Simulation summary

When InAlSbAs in Pmn2_1 is calculated with MACE-MPA-0 (machine-learned potential), the cell volume V is 231.7 Å³ and the number of formula units Z is 2.

When Li2MgPb in F-43m is calculated with GGA-PBEsol, the cell volume V is 321.0 Å³, the number of atoms in the cell is 16 and the volume per atom is 20.06 Å³.

When NiAgCuAl in F-43m is calculated with GGA-PBEsol, the cell volume V (16 atoms) is 209.2 Å³.

When LaPO in Cmcm is calculated with r²SCAN, the cell volume V is 228.1 Å³ and the number of formula units Z is 4.

We ran GGA-PBEsol on HfZr4N6 in C2/m and found that its cell volume V is 275.4 Å³, its number of formula units Z is 2 and its volume per atom is 12.52 Å³.

We ran MACE-MPA-0 (machine-learned potential) on TaNb5AsSb5 in Imm2 and found that its cell volume V is 500.0 Å³ and its number of atoms in the cell is 24.

When Ba4InNbO8 in Cmmm is calculated with HSE06, the cell volume V is 460.3 Å³, the number of formula units Z is 2 and the volume per atom is 16.44 Å³.

When SnSi11 in P3m1 is calculated with GGA-PBEsol, the cell volume V is 252.8 Å³ and the number of atoms in the cell is 12.

When OsB4 in P42/nmc is calculated with HSE06, the cell volume V is 78.30 Å³, the number of atoms in the cell is 10 and the volume per atom is 7.830 Å³.

When Y4C2SbP in P-6m2 is calculated with r²SCAN, the cell volume V (8 atoms) is 168.2 Å³ and the volume per atom is 21.03 Å³.

When MgZn5O6 in R3 is calculated with SevenNet-0 (machine-learned potential), the cell volume V (hexagonal axes) is 445.7 Å³ and the number of formula units Z is 3.

When dimagnesium plumbide in Fm-3m is calculated with GGA-PBE, the cell volume V (Z = 4) is 330.6 Å³ and the volume per atom is 27.55 Å³.

When CaZn2O3 in I4/mmm is calculated with GGA-PBEsol, the cell volume V is 132.8 Å³, the number of formula units Z is 2 and the volume per atom is 11.07 Å³.

We ran HSE06 on SrIn2As2 in P63/mmc and found that its cell volume V (10 atoms) is 285.0 Å³.

We ran r²SCAN on SrGeIrO6 in P312 and found that its cell volume V is 120.9 Å³ and its number of formula units Z is 1.

We ran r2SCAN+rVV10 on Rh3Te8 in R-3 and found that its cell volume V (hexagonal axes) is 808.8 Å³ and its number of formula units Z is 3.

We ran r²SCAN on TaBGe2 in P3m1 and found that its cell volume V is 68.48 Å³ and its number of atoms in the cell is 4.

We ran GGA-PBEsol on BaSrInAsO6 in F-43m and found that its cell volume V (40 atoms) is 506.6 Å³.

When Ba2Mg4AgAuSi2 in Amm2 is calculated with PET-MAD-S 1.6 (machine-learned potential), the cell volume V (Z = 2) is 496.1 Å³.

We ran r2SCAN0 on tetragonal Fe2B in I4/mcm and found that its cell volume V is 116.0 Å³ and its number of atoms in the cell is 12.

We ran r²SCAN on RbNiSnO4 in C2/m and found that its cell volume V is 425.6 Å³ and its number of atoms in the cell is 28.

When HfAgZn in P-6m2 is calculated with HSE06, the cell volume V is 53.57 Å³ and the number of formula units Z is 1.

When Pb5Se4Te in I4/mmm is calculated with HSE06, the cell volume V is 609.8 Å³ and the number of formula units Z is 2.

When Ba3ZrNb2O9 in P6_3/mmc is calculated with r²SCAN, the cell volume V is 438.0 Å³ and the number of atoms in the cell is 30.

When BaCa3Mg4P4H4 in I4mm is calculated with r²SCAN, the cell volume V is 598.7 Å³ and the number of formula units Z is 2.

When Au2Ga2SiO4 in P1 is calculated with r²SCAN, the cell volume V (63 atoms) is 897.8 Å³ and the volume per atom is 14.25 Å³.

When C14H24Sn2 in C2/m is calculated with HSE06+D3, the cell volume V is 870.5 Å³, the number of formula units Z is 2 and the volume per atom is 10.88 Å³.

When Pb2SiO3Cl2 in I4/m is calculated with r2SCAN+rVV10, the cell volume V (64 atoms) is 1203 Å³.

We ran LAK on strontium selenate in P2_1/c and found that its cell volume V (Z = 4) is 352.6 Å³ and its volume per atom is 14.69 Å³.

When hcp zinc metal in P6_3/mmc is calculated with r²SCAN, the cell volume V is 28.64 Å³ and the number of atoms in the cell is 2.

We ran LDA on TiSnTe4 in Imma and found that its cell volume V is 700.2 Å³ and its number of formula units Z is 4.

When anatase-type tin(IV) oxide in I4_1/amd is calculated with GGA-PBEsol, the cell volume V is 165.5 Å³ and the number of atoms in the cell is 12.